At the DFT-HSE06 level, In_C in 4H-SiC (2b position, fractional coordinates 1/3, 2/3, 0.44) (remark: further charges may be stable) shows a ZPL for capture of a valence-band hole (initial charge state -1) of 2.07 eV, a Franck-Condon shift dFC for capture of a hole by a center of charge -1 of 0.34 eV, an avg. phonon energy (h⁺ capture at q = -1) of 82 meV, a lower bound on the HR factor for hole capture at charge -1 of 4.1, a classical NMP hole-capture barrier (initial charge state -1) of 2.25 eV and a photoluminescence peak energy for radiative recombination of a valence-band hole with the defect in charge state -1 of 1.74 eV.
At the DFT-r2SCAN level, Ti₅Si₂As₂ (Cmce, No. 64) shows a N(EF) of 0.34 per eV per atom.
At the rSCAN level, a sheet of Zr2SSe3 shows an E_vac − E_VBM of 6.14 eV.
According to DFT-r2SCAN, the (001) surface of LaMn2Si2B (P4/mmm) (ending in Si over Mn2B and, on the other side, ending in La over Si) has a mean specific surface energy of 1.51 J m-2 and a mean direction-averaged surface stress (tensile positive) of 1.0 N/m.